Calculated properties

PdIn6Sb2 (P-62m); r2SCAN+rVV10; energy above the convex hull 123 meV atom⁻¹; atomisation energy per atom 3.02 eV atom⁻¹; density of states at the Fermi level 0.36 per eV per atom; unrenormalized Sommerfeld coefficient γ0 7.56 mJ/(mol K²); density ρ 7.66 g/cm^3; E_form (SOC) -0.135 eV atom⁻¹
PS4Y (I4_1/acd); r2SCAN; vibrational entropy at 50 K 15.6 J/(mol K); vibrational entropy at 100 K 52.2 J/(mol K); vibrational entropy at 200 K 116.4 J/(mol K); vibrational entropy at 298 K 164.4 J/(mol K); vibrational entropy at 600 K 260.4 J/(mol K); vibrational entropy at 1000 K 334.8 J/(mol K)
O7Pb2Ta2 (Cmc2_1); r2SCAN, harmonic, at constant volume; constant-volume heat capacity at 298 K (r2SCAN, harmonic approximation) 222 J/(mol K)
NiScSi (Pnma); r2SCAN; vibrational entropy at 50 K 3.6 J/(mol K); vibrational entropy at 100 K 18.6 J/(mol K); vibrational entropy at 200 K 51.9 J/(mol K); vibrational entropy at 298 K 77.1 J/(mol K); vibrational entropy at 600 K 126.3 J/(mol K); vibrational entropy at 1000 K 163.8 J/(mol K)
PtSi3Zr (P2/m); r2SCAN; energy above the convex hull 76 meV atom⁻¹; atomisation energy per atom 5.74 eV atom⁻¹; density of states at the Fermi level 0.24 per eV per atom; unrenormalized Sommerfeld coefficient γ0 2.80 mJ/(mol K²); density ρ 7.39 g/cm^3; E_form (SOC) -0.661 eV atom⁻¹
Tl2Zn2PuTe4 (C2/m); r2SCAN+rVV10; energy above the convex hull 75 meV atom⁻¹; atomisation energy per atom 3.05 eV atom⁻¹; density of states at the Fermi level 0.39 per eV per atom; unrenormalized Sommerfeld coefficient γ0 8.19 mJ/(mol K²); density ρ 7.71 g/cm^3; E_form (SOC) -0.577 eV atom⁻¹
Ga3Rh2 (P-3m1); r2SCAN; energy above the convex hull 73 meV atom⁻¹; atomisation energy per atom 4.46 eV atom⁻¹; density of states at the Fermi level 0.57 per eV per atom; unrenormalized Sommerfeld coefficient γ0 6.75 mJ/(mol K²); density ρ 8.93 g/cm^3
CuPtSr6 (P-31c); r2SCAN; energy above the convex hull 40 meV atom⁻¹; atomisation energy per atom 2.82 eV atom⁻¹; density of states at the Fermi level 0.56 per eV per atom; unrenormalized Sommerfeld coefficient γ0 10.56 mJ/(mol K²); density ρ 3.73 g/cm^3; E_form (SOC) -0.262 eV atom⁻¹
hexagonal BaSe3V; r2SCAN; energy above the convex hull 21 meV atom⁻¹; atomisation energy per atom 4.31 eV atom⁻¹; density of states at the Fermi level 0.49 per eV per atom; unrenormalized Sommerfeld coefficient γ0 5.70 mJ/(mol K²); density ρ 5.55 g/cm^3
LiNiZn5 (P4/mmm); PBEsol+DMFT; coefficient of the T-linear term in the electronic heat capacity 6.979 mJ/(mol K²)
Ag3Al2Au4 (C2/m); r2SCAN; energy above the convex hull 54 meV atom⁻¹; atomisation energy per atom 3.45 eV atom⁻¹; density of states at the Fermi level 0.23 per eV per atom; unrenormalized Sommerfeld coefficient γ0 4.86 mJ/(mol K²); density ρ 12.7 g/cm^3; E_form (SOC) -0.184 eV atom⁻¹
Al2Co9Nb (P4/mmm); r2SCAN; energy above the convex hull 89 meV atom⁻¹; atomisation energy per atom 4.83 eV atom⁻¹; density of states at the Fermi level 0.61 per eV per atom; unrenormalized Sommerfeld coefficient γ0 17.2 mJ/(mol K²); density ρ 7.95 g/cm^3
Au5GeIn (P4/mmm); r2SCAN; energy above the convex hull 63 meV atom⁻¹; atomisation energy per atom 3.36 eV atom⁻¹; density of states at the Fermi level 0.31 per eV per atom; unrenormalized Sommerfeld coefficient γ0 5.18 mJ/(mol K²); density ρ 14.78 g/cm^3; E_form (SOC) -0.017 eV atom⁻¹
B2 RuSc; PET-OMAD-S (machine-learned potential); mean coefficient of linear thermal expansion at room temperature 8.918 ppm/K; Grüneisen coefficient at a temperature of 300 K 1.542; constant-pressure heat capacity (Cp) at room temperature 47.28 J/(mol K); S(298.15 K) 61.94 J/(mol K)
Ba6Zn5 (Immm); r2SCAN; energy above the convex hull 41 meV atom⁻¹; atomisation energy per atom 1.92 eV atom⁻¹; density of states at the Fermi level 0.84 per eV per atom; unrenormalized Sommerfeld coefficient γ0 21.7 mJ/(mol K²); density ρ 4.69 g/cm^3
YZr2N3 (P-3m1), temperature: 300; self-consistent phonons (a learned potential corrected by r2SCAN, on DFT's structure as the potential relaxed it when warm); SCPH vibrational entropy S_vib at room temperature (r2SCAN-corrected potential) 115.2 J/(mol K); dynamical stabilization temperature (SCPH, r2SCAN-corrected potential) 0.0 K; degree of anharmonicity σ at room temperature from SCPH with a machine-learned potential corrected to r2SCAN, neglecting zero-point vibrations 0.14
MnO4Pu (Cmmm); r2SCAN+U; energy above the convex hull 152 meV atom⁻¹; density of states at the Fermi level 0.39 per eV per atom; unrenormalized Sommerfeld coefficient γ0 5.52 mJ/(mol K²); density ρ 8.14 g/cm^3; E_form (SOC) -2.670 eV atom⁻¹
Sc2Ag2In (P4/mbm); r2SCAN; energy above the convex hull 49 meV atom⁻¹; atomisation energy per atom 3.59 eV atom⁻¹; density of states at the Fermi level 0.63 per eV per atom; unrenormalized Sommerfeld coefficient γ0 7.45 mJ/(mol K²); density ρ 6.79 g/cm^3
CuAs2Se (P3m1); r2SCAN+rVV10; energy above the convex hull 51 meV atom⁻¹; atomisation energy per atom 3.31 eV atom⁻¹; density of states at the Fermi level 0.38 per eV per atom; unrenormalized Sommerfeld coefficient γ0 3.56 mJ/(mol K²); density ρ 5.81 g/cm^3
CuGa4 (Cmmm); r2SCAN; energy above the convex hull 65 meV atom⁻¹; atomisation energy per atom 3.05 eV atom⁻¹; density of states at the Fermi level 0.33 per eV per atom; unrenormalized Sommerfeld coefficient γ0 3.85 mJ/(mol K²); density ρ 6.67 g/cm^3
BIrPd (Fdd2); r2SCAN; energy above the convex hull 0.0 meV atom⁻¹; atomisation energy per atom 6.11 eV atom⁻¹; density of states at the Fermi level 0.41 per eV per atom; unrenormalized Sommerfeld coefficient γ0 2.85 mJ/(mol K²); density ρ 13.83 g/cm^3; E_form (SOC) -0.291 eV atom⁻¹
AgCo6P4 (P-6m2); r2SCAN; energy above the convex hull 56 meV atom⁻¹; atomisation energy per atom 4.45 eV atom⁻¹; density of states at the Fermi level 0.21 per eV per atom; unrenormalized Sommerfeld coefficient γ0 5.5 mJ/(mol K²); density ρ 7.88 g/cm^3
S2TiV (P-3m1); PBEsol+DMFT; coefficient of the T-linear term in the electronic heat capacity 11.220 mJ/(mol K²)
Ca2Ga4IrNi3 (P-4m2); r2SCAN; energy above the convex hull 42 meV atom⁻¹; atomisation energy per atom 4.17 eV atom⁻¹; density of states at the Fermi level 0.46 per eV per atom; unrenormalized Sommerfeld coefficient γ0 10.7 mJ/(mol K²); density ρ 7.21 g/cm^3; E_form (SOC) -0.508 eV atom⁻¹